First-principles data

compound; symmetry; method; photon energy at which the direct absorption coefficient reaches 1 μm⁻¹ [eV]; calculated absorption onset relative to the band gap [eV]; photon energy at which the direct absorption coefficient reaches 10 μm⁻¹ [eV]; α_direct at λ = 589 nm [per μm]; η_max of an ideal 0.5 μm thick solar cell (direct transitions only) [%]
Ba3S4Br2; C2/c, No. 15; r²SCAN+rVV10 shifted to the HSE06 gap; 3.46; 0.16; 4.07; 0.00; 1.4